formula & symmetry & case & method & result \\
\hline
Pt$_{2}$CuIn (001) & P4/mmm, #123 & terminated by half a plane of CuIn over 2 Pt & DFT (r2SCAN) & work function φ 4.4 eV \\
BiSiSe$_{3}$ & R-3, #148 & T = 600 K & r2SCAN+rVV10 & κ$_{lat}$ 1.3 W/m·K; κ$_{L}$ (isotopically pure) 1.3 W/m·K; κ$_{ph}$ with boundary scattering for 100 nm grains 0.99 W/m·K; phonon thermal diffusivity D$_{ph}$ 0.90 mm²/s; constant-volume heat capacity 1.48 MJ/(m³ K); C$_{v}$-weighted anharmonic phonon linewidth as % of frequency 4.7 \\